Calculated properties

[r2SCAN meta-GGA] Zr2Co6B (Fm-3m): logarithmic derivative of the magnetic moment with respect to volume = 1.53, bulk modulus of elasticity = 210 GPa
[DFT (PBEsol)] NaAg3ZrSeS3 (R3m): bulk modulus B_0 = 38 GPa